- SrSnO3/Na0.5Ag0.5Nb0.25Sb0.75O3 on AgTaO3(001): a dielectric-dependent hybrid + spin-orbit coupling hole barrier from the first layer into the second -0.939 eV, calculated first layer's gap 4.67 eV, calculated second layer's gap 2.79 eV
- β-Al<sub>0.5</sub>In<sub>0.25</sub>Ga<sub>1.25</sub>O<sub>3</sub>/β-Ga<sub>1.5</sub>Al<sub>0.5</sub>O<sub>3</sub> interface (substrate: β-Ga<sub>2</sub>O<sub>3</sub>(−201)): a dielectric-dependent hybrid + spin-orbit coupling (remark: this method failed a lab check: barrier for holes) hole barrier from the first layer into the second 0.164 eV